Simulation summary

Within r2SCAN+rVV10, Cs2NbCl5F (I4mm, No. 107) is found to have a field gradient Vzz (Cs) of 3.54 ×10²¹ V/m², a field gradient's asymmetry (Cs) of 0.60, a quadrupole coupling size (Cs) of 0.293 MHz, a highest NQR line (Cs) of 0.061 MHz, a field gradient Vzz (Nb) of 5.15 ×10²¹ V/m² and a field gradient's asymmetry (Nb) of 0.00.
La5Ir3Ga2 (I213, No. 199) was studied in r²SCAN, where its field gradient Vzz (Ga) equals 3.56 ×10²¹ V/m², its field gradient's asymmetry (Ga) equals 0.00, its quadrupole coupling size (Ga) equals 14.7 MHz and its highest NQR line (Ga) equals 7.36 MHz.